DFT results

Formula	Space group	Functional	Remark	Result
tetragonal CrBr2	P42/mnm	HSE	-	net magnetic moment 4.00 μB per formula unit
tetragonal Pt2FeGa	P4/mmm	r²SCAN	-	magnetic moment per formula unit 0.00 μB
trigonal NiI3O9	P3	PBE+U	another spin order may be lower	total magnetic moment per formula unit 0.99 μB
ScCoZn	Imma	r²SCAN	-	total spin moment 1.18 μB/formula unit
monoclinic Ba3Cr2S7	P21/m	r²SCAN	the magnetic order is undecided	magnetic moment per formula unit 4.00 μB
triclinic Ti2V4O9	P-1	r2SCAN+U	-	total magnetic moment per formula unit 0.00 μB
Tl4TeO5	P41	r2SCAN+rVV10	-	total spin moment per formula unit 0.00 μB
trigonal KLuHf2O6	P-3m1	GGA-PBE	-	total magnetic moment 0.00 μB per formula unit
NdFe4B4	P42/n	r²SCAN	4f moments left out	total magnetic moment 0.00 μB per formula unit
cubic Ba2GdTaO6	Fm-3m	DD-r2SCANH	-	magnetic moment 7.0 μB per formula unit
Cu3Au-type ZrPt3	-	r²SCAN	-	magnetic moment 0.00 μB/formula unit
Zn2Nb2Se5	P1	r2SCAN+rVV10	-	net magnetic moment 0.00 μB/formula unit
orthorhombic LiGe2As3	Imm2	r²SCAN	-	total spin moment 0.00 μB/formula unit
MgZn2P2	R3m	r2SCAN+rVV10	-	total spin moment 0.00 μB per formula unit
tetragonal Ca8CoBi3N3	P4/mmm	r2SCAN+rVV10	the magnetic order is undecided	total magnetic moment per formula unit 0.00 μB
orthorhombic CsWO2F3	Ima2	r²SCAN	-	total spin moment 0.00 μB/formula unit
LiYS2	R-3m	r2SCAN+rVV10	-	magnetic moment 0.00 μB per formula unit
orthorhombic UFe2CSi	Cmcm	r²SCAN	doubtful; other calculations of this phase find no net moment	net magnetic moment 0.72 μB/formula unit
triclinic W2Mn2Al11	P-1	r²SCAN	-	total magnetic moment 0.00 μB per formula unit
cubic VCo2Sn	Fm-3m	rSCAN	-	net moment 3.0 μB/formula unit
Zn2MnS3	Cc	r²SCAN	-	magnetic moment 0.00 μB/formula unit
rhombohedral Y2Cu2O3HSeS	R-3m	r2SCAN+D4	-	total spin moment per formula unit 0.00 μB
monoclinic U3Tl2Po6	C2/m	r2SCAN+rVV10	-	magnetic moment 0.00 μB/formula unit
orthorhombic Pd6Hg2Sb	Cmmm	r²SCAN	-	total spin moment 0.00 μB/formula unit
rhombohedral LiNb3P4	R3m	r²SCAN	-	total magnetic moment per formula unit 0.00 μB
orthorhombic MgNi2O4	Imma	r2SCAN+U	-	magnetic moment 0.00 μB per formula unit
VRh2Au2	I4/mmm	r²SCAN	-	total magnetic moment per formula unit 0.9 μB
orthorhombic Al4SbAs3	Pmn21	r2SCAN+rVV10	-	net moment 0.00 μB/formula unit
tetragonal TaO2	I41/a	r²SCAN	-	total magnetic moment per formula unit 0.00 μB
CrRuFeGa	F-43m	optB86b-vdW	another spin order may be lower	total magnetic moment per formula unit 1.05 μB
monoclinic Hf2V3Ga4	P21/c	r²SCAN	-	total spin moment 0.94 μB/formula unit
tetragonal V4S9I4	P4/nmm	r2SCAN+rVV10	-	magnetic moment 0.00 μB per formula unit